{"compound": "Cu2YSi2", "space_group": "P4/nmm, #129", "method": "r²SCAN", "heat of formation [eV per atom]": -0.56}
{"compound": "ThCu2K2S4", "space_group": "C2/m, #12", "method": "r²SCAN", "root mean square displacement (RMSD) of Th along the crystallographic a axis at 298 K [Å]": 0.083, "r.m.s. amplitude of vibration of thorium parallel to the b axis at 298 K [Å]": 0.077, "root mean square atomic displacement (Th, ∥ c, 298 K) [Å]": 0.091, "root mean square displacement (RMSD) of S along the crystallographic a axis at 298 K [Å]": 0.098, "r.m.s. amplitude of vibration of sulfur parallel to the b axis at 298 K [Å]": 0.098, "root mean square atomic displacement (S, ∥ c, 298 K) [Å]": 0.104}
{"compound": "Si2O3Cl2", "space_group": "R-3", "method": "r2SCAN+rVV10 shifted to the HSE06 gap", "direct absorption edge (α = 1 μm⁻¹) [eV]": 7.76, "theoretical absorption onset relative to the band gap [eV]": 0.43, "direct absorption edge (α = 10 μm⁻¹) [eV]": 9.12, "α_direct at λ = 589 nm [per μm]": 0.00, "theoretical maximum power conversion efficiency of a 0.5 μm thick solar cell from direct absorption [%]": 0.0}
{"compound": "GaInSe2", "space_group": "Imm2, #44", "system": "ultrathin sheet, 2 ML", "method": "HSE06+D3", "surface ionisation energy [eV]": 6.07}
{"compound": "PtLa4Se2S", "space_group": "P2/m, #10", "method": "r2SCAN+rVV10", "Se 4p PDOS per atom integrated over occupied states": 4.5, "barycentre of the filled part of the Se 4p band referenced to the Fermi energy [eV]": -4.08, "S 3p PDOS per atom integrated over occupied states": 4.5, "barycentre of the filled part of the S 3p band referenced to the Fermi energy [eV]": -4.41}
{"compound": "Pr2(C2O4)3·6H2O", "space_group": "P-1, #2", "method": "r2SCAN+rVV10", "conduction-band effective mass [m0]": 17.00}
{"compound": "TiCuF6", "space_group": "P-1, #2", "method": "r²SCAN", "Ti–F nearest-neighbor distance [Å]": 1.83, "Cu–F nearest-neighbor distance [Å]": 1.92}
{"compound": "Hg2MgSe3", "space_group": "Imm2, #44", "method": "r2SCAN+rVV10", "volume per atom [Å³ per atom]": 27.9}
{"compound": "C20H14Cl2", "space_group": "P21/c, #14", "method": "HSE", "theoretical bandgap [eV]": 3.14}
{"compound": "MgY3As3Te", "space_group": "I-43m, #217", "method": "r²SCAN", "total magnetic moment per atom [Bohr magnetons per atom]": 0.00}
{"compound": "Sc5GeS4", "space_group": "I4/m, #87", "method": "r²SCAN", "λ at the reflectance dip [nm]": 720, "R at the reflectance dip [%]": 19}
{"compound": "K2Mo2O7", "space_group": "P-1", "system": "(010) surface, ending in 2 O over K", "method": "r²SCAN", "filled surface-state level above E_v [eV]": 0.32, "tensile surface stress τ averaged over in-plane directions [N/m]": -0.1}
{"compound": "Fe3Ta5", "space_group": "P63/mcm, #193", "method": "r²SCAN", "density of states at the Fermi level [per eV per atom]": 0.90}
{"compound": "CuFe2 (001)", "space_group": "C2/m, #12", "system": "slab: large", "method": "RPBE", "ΔE_H (RPBE) [eV]": -0.04, "ΔE_Cl (RPBE) [eV]": -0.79, "RPBE adsorption energy of H relative to that of Cl [eV]": 0.74}
{"compound": "Pt4Ti2ZrSb4", "space_group": "I-42m, #121", "system": "hole-type charge carriers", "method": "HSE06 + spin-orbit coupling", "highest power factor normalised by the relaxation time at 300 K [×10¹⁰ W/(m K² s)]": 18, "highest power factor normalised by the relaxation time at 600 K [×10¹⁰ W/(m K² s)]": 41, "highest power factor normalised by the relaxation time at 900 K [×10¹⁰ W/(m K² s)]": 55}
{"compound": "C17H17N3O3", "space_group": "P-1, #2", "method": "r2SCAN+rVV10 shifted to the HSE06 gap", "refractive index n (λ → ∞)": 1.79, "electronic dielectric constant": 3.21, "refractive index at a wavelength of 589 nm": 1.85, "optical birefringence (λ → ∞)": 0.268, "birefringence at a wavelength of 589 nm": 0.310, "Abbe number V_d": 19}